1. Hf4SiN2 (space group Cmcm): DFT (r2SCAN) plasma frequency 2.86 eV, vF,rms 3.46 ×10⁵ m/s, product of electrical resistivity ρ and carrier mean free path λ 22.6 ×10⁻¹⁶ Ω m², plasma frequency along the direction where it is lowest 2.06 eV, maximum plasma frequency 3.57 eV, ρλ product along the best axis 15.2 ×10⁻¹⁶ Ω m²
2. Ta2NiTeSe4 (space group Cmcm, no. 63): r²SCAN+rVV10 plasma frequency 1.43 eV, vF,rms 2.82 ×10⁵ m/s, product of electrical resistivity ρ and carrier mean free path λ 73.3 ×10⁻¹⁶ Ω m², plasma frequency along the direction where it is lowest 0.50 eV, maximum plasma frequency 2.19 eV, ρλ product along the best axis 33.9 ×10⁻¹⁶ Ω m²
3. YbAc2Mg (space group Fm-3m, no. 225): DFT (r2SCAN) plasma frequency 3.17 eV, vF,rms 4.47 ×10⁵ m/s, product of electrical resistivity ρ and carrier mean free path λ 22.1 ×10⁻¹⁶ Ω m²
4. ScTe2 (space group C2/m, no. 12): r²SCAN+rVV10 plasma frequency 1.30 eV, vF,rms 3.55 ×10⁵ m/s, product of electrical resistivity ρ and carrier mean free path λ 110 ×10⁻¹⁶ Ω m², plasma frequency along the direction where it is lowest 0.75 eV, maximum plasma frequency 1.55 eV, ρλ product along the best axis 82.8 ×10⁻¹⁶ Ω m²
5. MoMnRh2 (space group I4/mmm): DFT (r2SCAN) plasma frequency 4.54 eV, vF,rms 3.70 ×10⁵ m/s, product of electrical resistivity ρ and carrier mean free path λ 9.85 ×10⁻¹⁶ Ω m², plasma frequency along the direction where it is lowest 3.85 eV, maximum plasma frequency 4.85 eV, ρλ product along the best axis 8.83 ×10⁻¹⁶ Ω m²
6. NbRh4Ga5 (space group P4/mmm, no. 123): DFT (r2SCAN) plasma frequency 3.80 eV, vF,rms 5.10 ×10⁵ m/s, product of electrical resistivity ρ and carrier mean free path λ 19.2 ×10⁻¹⁶ Ω m², plasma frequency along the direction where it is lowest 3.26 eV, maximum plasma frequency 4.04 eV, ρλ product along the best axis 16.1 ×10⁻¹⁶ Ω m²
7. ScCu3Al2 (space group P63/mmc, no. 194): DFT (r2SCAN) plasma frequency 4.73 eV, vF,rms 6.89 ×10⁵ m/s, product of electrical resistivity ρ and carrier mean free path λ 15.4 ×10⁻¹⁶ Ω m², plasma frequency along the direction where it is lowest 2.75 eV, maximum plasma frequency 5.46 eV, ρλ product along the best axis 11.4 ×10⁻¹⁶ Ω m²
8. Ba6PS2I3 (space group C2/m): r²SCAN+rVV10 plasma frequency 2.85 eV, vF,rms 5.34 ×10⁵ m/s, product of electrical resistivity ρ and carrier mean free path λ 33.9 ×10⁻¹⁶ Ω m², plasma frequency along the direction where it is lowest 2.46 eV, maximum plasma frequency 3.06 eV, ρλ product along the best axis 30.5 ×10⁻¹⁶ Ω m²
9. La3Bi7 (space group Cmmm, no. 65): r²SCAN+rVV10 plasma frequency 4.44 eV, vF,rms 6.74 ×10⁵ m/s, product of electrical resistivity ρ and carrier mean free path λ 18.6 ×10⁻¹⁶ Ω m², plasma frequency along the direction where it is lowest 3.59 eV, maximum plasma frequency 5.18 eV, ρλ product along the best axis 14.5 ×10⁻¹⁶ Ω m²
10. Zr2Ga (space group P-62m, no. 189): DFT (r2SCAN) plasma frequency 1.72 eV, vF,rms 1.89 ×10⁵ m/s, product of electrical resistivity ρ and carrier mean free path λ 34.6 ×10⁻¹⁶ Ω m², plasma frequency along the direction where it is lowest 1.33 eV, maximum plasma frequency 2.30 eV, ρλ product along the best axis 22.3 ×10⁻¹⁶ Ω m²
11. Ca3MgCu (space group P21/m): DFT (r2SCAN) plasma frequency 3.62 eV, vF,rms 4.43 ×10⁵ m/s, product of electrical resistivity ρ and carrier mean free path λ 17.9 ×10⁻¹⁶ Ω m², plasma frequency along the direction where it is lowest 3.00 eV, maximum plasma frequency 4.15 eV, ρλ product along the best axis 14.6 ×10⁻¹⁶ Ω m²
12. Sc4Nb2Ga3N3 (space group C2/c, no. 15): DFT (r2SCAN) plasma frequency 2.83 eV, vF,rms 4.46 ×10⁵ m/s, product of electrical resistivity ρ and carrier mean free path λ 29.0 ×10⁻¹⁶ Ω m², plasma frequency along the direction where it is lowest 1.06 eV, maximum plasma frequency 3.47 eV, ρλ product along the best axis 19.6 ×10⁻¹⁶ Ω m²
13. InSn3Bi (space group Pnma): r²SCAN+rVV10 plasma frequency 4.64 eV, vF,rms 6.83 ×10⁵ m/s, product of electrical resistivity ρ and carrier mean free path λ 17.5 ×10⁻¹⁶ Ω m², plasma frequency along the direction where it is lowest 4.49 eV, maximum plasma frequency 4.89 eV, ρλ product along the best axis 16.0 ×10⁻¹⁶ Ω m²
14. YNi4CuSn2 (space group R-3m, no. 166): DFT (r2SCAN) plasma frequency 4.59 eV, vF,rms 4.91 ×10⁵ m/s, product of electrical resistivity ρ and carrier mean free path λ 12.1 ×10⁻¹⁶ Ω m², plasma frequency along the direction where it is lowest 3.25 eV, maximum plasma frequency 5.13 eV, ρλ product along the best axis 9.81 ×10⁻¹⁶ Ω m²
15. Ca2NiZn (space group Amm2, no. 38): DFT (r2SCAN) plasma frequency 4.31 eV, vF,rms 5.55 ×10⁵ m/s, product of electrical resistivity ρ and carrier mean free path λ 15.5 ×10⁻¹⁶ Ω m², plasma frequency along the direction where it is lowest 3.27 eV, maximum plasma frequency 5.48 eV, ρλ product along the best axis 10.3 ×10⁻¹⁶ Ω m²
16. ScHf3Ir4 (space group Pmmm): DFT (r2SCAN) plasma frequency 5.26 eV, vF,rms 5.16 ×10⁵ m/s, product of electrical resistivity ρ and carrier mean free path λ 10.3 ×10⁻¹⁶ Ω m², plasma frequency along the direction where it is lowest 3.99 eV, maximum plasma frequency 7.08 eV, ρλ product along the best axis 5.78 ×10⁻¹⁶ Ω m²
17. La2Zn2Ga (space group C2/m, no. 12): DFT (r2SCAN) plasma frequency 2.28 eV, vF,rms 2.57 ×10⁵ m/s, product of electrical resistivity ρ and carrier mean free path λ 26.8 ×10⁻¹⁶ Ω m², plasma frequency along the direction where it is lowest 1.90 eV, maximum plasma frequency 2.53 eV, ρλ product along the best axis 21.0 ×10⁻¹⁶ Ω m²
18. La2Ni9Si (space group Cmmm): DFT (r2SCAN) plasma frequency 2.67 eV, vF,rms 2.34 ×10⁵ m/s, product of electrical resistivity ρ and carrier mean free path λ 18.7 ×10⁻¹⁶ Ω m², plasma frequency along the direction where it is lowest 2.55 eV, maximum plasma frequency 2.83 eV, ρλ product along the best axis 16.2 ×10⁻¹⁶ Ω m²
19. Fr2AuO2 (space group I4/mmm, no. 139): r²SCAN+rVV10 plasma frequency 0.80 eV, vF,rms 1.36 ×10⁵ m/s, product of electrical resistivity ρ and carrier mean free path λ 108 ×10⁻¹⁶ Ω m², plasma frequency along the direction where it is lowest 0.22 eV, maximum plasma frequency 0.97 eV, ρλ product along the best axis 74.3 ×10⁻¹⁶ Ω m²
20. Y2Ni3Si2 (space group C2/m): DFT (r2SCAN) plasma frequency 3.83 eV, vF,rms 3.73 ×10⁵ m/s, product of electrical resistivity ρ and carrier mean free path λ 13.1 ×10⁻¹⁶ Ω m², plasma frequency along the direction where it is lowest 2.82 eV, maximum plasma frequency 5.13 eV, ρλ product along the best axis 7.59 ×10⁻¹⁶ Ω m²
21. Sc3Zn3In2 (space group Cmcm, no. 63): DFT (r2SCAN) plasma frequency 3.01 eV, vF,rms 3.18 ×10⁵ m/s, product of electrical resistivity ρ and carrier mean free path λ 18.6 ×10⁻¹⁶ Ω m², plasma frequency along the direction where it is lowest 2.85 eV, maximum plasma frequency 3.15 eV, ρλ product along the best axis 16.7 ×10⁻¹⁶ Ω m²
22. NpCo2B6 (space group Immm, no. 71): DFT (r2SCAN) plasma frequency 2.18 eV, vF,rms 2.64 ×10⁵ m/s, product of electrical resistivity ρ and carrier mean free path λ 28.9 ×10⁻¹⁶ Ω m², plasma frequency along the direction where it is lowest 1.25 eV, maximum plasma frequency 3.27 eV, ρλ product along the best axis 13.4 ×10⁻¹⁶ Ω m²
23. Y2NiTe (space group Cmcm): DFT (r2SCAN) plasma frequency 2.34 eV, vF,rms 3.02 ×10⁵ m/s, product of electrical resistivity ρ and carrier mean free path λ 28.6 ×10⁻¹⁶ Ω m², plasma frequency along the direction where it is lowest 1.03 eV, maximum plasma frequency 2.93 eV, ρλ product along the best axis 18.2 ×10⁻¹⁶ Ω m²
24. Tl2Mn2TiTe6 (space group C2/m, no. 12): r²SCAN+rVV10 plasma frequency 2.19 eV, vF,rms 3.64 ×10⁵ m/s, product of electrical resistivity ρ and carrier mean free path λ 40.0 ×10⁻¹⁶ Ω m², plasma frequency along the direction where it is lowest 1.85 eV, maximum plasma frequency 2.49 eV, ρλ product along the best axis 31.8 ×10⁻¹⁶ Ω m²
25. Ca5Sn3H (space group I4/mcm): DFT (r2SCAN) plasma frequency 1.59 eV, vF,rms 2.00 ×10⁵ m/s, product of electrical resistivity ρ and carrier mean free path λ 43.4 ×10⁻¹⁶ Ω m², plasma frequency along the direction where it is lowest 1.29 eV, maximum plasma frequency 2.06 eV, ρλ product along the best axis 27.7 ×10⁻¹⁶ Ω m²
26. TaRh2 (space group Pnma, no. 62): DFT (r2SCAN) plasma frequency 2.68 eV, vF,rms 3.09 ×10⁵ m/s, product of electrical resistivity ρ and carrier mean free path λ 23.7 ×10⁻¹⁶ Ω m², plasma frequency along the direction where it is lowest 2.47 eV, maximum plasma frequency 2.96 eV, ρλ product along the best axis 18.6 ×10⁻¹⁶ Ω m²
27. LaSc2Se4 (space group Cmcm, no. 63): DFT (r2SCAN) plasma frequency 2.08 eV, vF,rms 3.23 ×10⁵ m/s, product of electrical resistivity ρ and carrier mean free path λ 40.9 ×10⁻¹⁶ Ω m², plasma frequency along the direction where it is lowest 1.40 eV, maximum plasma frequency 2.98 eV, ρλ product along the best axis 22.5 ×10⁻¹⁶ Ω m²
28. MgZnMn4S8 (space group I-4m2, no. 119): DFT (r2SCAN) plasma frequency 1.76 eV, vF,rms 2.84 ×10⁵ m/s, product of electrical resistivity ρ and carrier mean free path λ 48.4 ×10⁻¹⁶ Ω m², plasma frequency along the direction where it is lowest 1.70 eV, maximum plasma frequency 1.80 eV, ρλ product along the best axis 44.7 ×10⁻¹⁶ Ω m²
29. Mn5Se8 (space group P-3m1, no. 164): DFT (r2SCAN) plasma frequency 2.18 eV, vF,rms 3.51 ×10⁵ m/s, product of electrical resistivity ρ and carrier mean free path λ 39.6 ×10⁻¹⁶ Ω m², plasma frequency along the direction where it is lowest 2.06 eV, maximum plasma frequency 2.23 eV, ρλ product along the best axis 39.1 ×10⁻¹⁶ Ω m²
30. Y2ScAuO (space group P4/mmm, no. 123): DFT (r2SCAN) plasma frequency 2.84 eV, vF,rms 2.68 ×10⁵ m/s, product of electrical resistivity ρ and carrier mean free path λ 18.7 ×10⁻¹⁶ Ω m², plasma frequency along the direction where it is lowest 2.74 eV, maximum plasma frequency 3.03 eV, ρλ product along the best axis 14.8 ×10⁻¹⁶ Ω m²
31. Sc2PtZn2 (space group Cmmm, no. 65): DFT (r2SCAN) plasma frequency 4.94 eV, vF,rms 5.65 ×10⁵ m/s, product of electrical resistivity ρ and carrier mean free path λ 11.8 ×10⁻¹⁶ Ω m², plasma frequency along the direction where it is lowest 3.55 eV, maximum plasma frequency 5.98 eV, ρλ product along the best axis 8.60 ×10⁻¹⁶ Ω m²
32. Ba2AuGeSi2 (space group Fmmm): DFT (r2SCAN) plasma frequency 1.24 eV, vF,rms 3.32 ×10⁵ m/s, product of electrical resistivity ρ and carrier mean free path λ 114 ×10⁻¹⁶ Ω m², plasma frequency along the direction where it is lowest 0.93 eV, maximum plasma frequency 1.60 eV, ρλ product along the best axis 77.1 ×10⁻¹⁶ Ω m²